Computed values

compound & symmetry & theory & energy above hull (E$_{hull}$) [meV atom⁻¹] & cohesive energy [eV atom⁻¹] & mass density [g/cm³] & formation energy per atom including spin-orbit coupling [eV atom⁻¹] \\
\hline
Nb$_{3}$SIBr$_{3}$Cl$_{3}$ & P3m1, #156 & r2SCAN+rVV10 & 0.0 & 4.36 & 4.73 & -1.336 \\
Rb3Sc2CrTe6 & C2/m & r2SCAN+rVV10 & 18 & 3.70 & 4.94 & -1.222 \\